| Compound | Symmetry | Case | Theory | Result |
|---|---|---|---|---|
| Cs3 Gd1 O3 | C2/m | - | r2SCAN+rVV10 | electrons per atom (filled shells, O 2p) 5.1; band centre from the valence band top (filled shells, O 2p) -0.81 eV |
| zircon-type ZrSiO4 | I41/amd | C hopping between interstitial positions, 4+ charge state | r2SCAN | migration barrier (along [0 0 1]) 2.14 eV; upper bound on the migration barrier (in all three dimensions) 2.83 eV |
| Ga3 Ge1 Nb2 | C2/m | - | r2SCAN | volume 17.0 Å³ per atom |
| LaMgGa | P-62m | - | HSE06 + spin-orbit coupling | undoped Seebeck coefficient (a, 300 K) 10 μV/K; undoped Seebeck coefficient (a, 600 K) 18 μV/K; undoped Seebeck coefficient (a, 900 K) 7 μV/K; undoped Seebeck coefficient (c, 300 K) -31 μV/K; undoped Seebeck coefficient (c, 600 K) -27 μV/K; undoped Seebeck coefficient (c, 900 K) -8 μV/K |